First-principles data

| Crystal | Symmetry | Functional | Result |
|---|---|---|---|
| CoAgAl2 | Fm-3m, No. 225 | r2SCAN | volume of the unit cell 217.2 Å³; number of atoms in the cell 16; volume per atom 13.57 Å³ |
| W4Ru3Ni | Fmmm | PBEsol | unit cell volume 453.4 Å³; number of atoms in the cell 32 |
| Li3Sr3Fe4N6 | P1, No. 1 | PBE | volume of the unit cell 239.5 Å³; number of formula units Z 1 |
| UOs2Si2 | I4/mmm, No. 139 | r2SCAN | unit-cell volume 166.7 Å³; number of atoms in the cell 10; volume per atom 16.67 Å³ |
| MgRuO4 | Cmcm, No. 63 | r2SCAN | volume of the conventional unit cell 310.3 Å³; number of formula units Z 4 |
| TiNiSi2 | P4/mmm, No. 123 | PBE | cell volume V (Z = 1) 51.38 Å³ |
| PbSnO3 | C2/m, No. 12 | PBEsol | cell volume V 309.2 Å³; number of formula units Z 4 |
| arsenopyrite-type RuSbS | - | r2SCAN | unit cell volume (12 atoms) 222.0 Å³ |
| HfZrTaTe6 | Cm | r²SCAN+D3(BJ) | volume of the unit cell (Z = 2) 528.3 Å³ |
| CaCdGa3 | I-4m2, No. 119 | LDA | volume of the unit cell 198.3 Å³; number of formula units Z 2; volume per atom 19.83 Å³ |
| Mg5ZnS2Te4 | Cm | PBEsol | cell volume 684.0 Å³; number of formula units Z 2; volume per atom 28.50 Å³ |
| ThPb2 | P4/nmm, No. 129 | r²SCAN+SOC | conventional cell volume 186.1 Å³; number of formula units Z 2 |
| Ti3CoNi2Si3 | P3m1, No. 156 | MACE-MPA-0 (machine-learned potential) | unit-cell volume 132.1 Å³; number of atoms in the cell 9 |
| Cs3Co2F10 | Pm, No. 6 | r²SCAN+U | volume of the unit cell 345.9 Å³; number of atoms in the cell 15 |
| BiSb | R3m, No. 160 | r2SCAN | volume of the conventional unit cell (hexagonal axes) 204.6 Å³; number of formula units Z 3 |
| ScWO4 | C2/m, No. 12 | r2SCAN | conventional cell volume (24 atoms) 276.2 Å³; volume per atom 11.51 Å³ |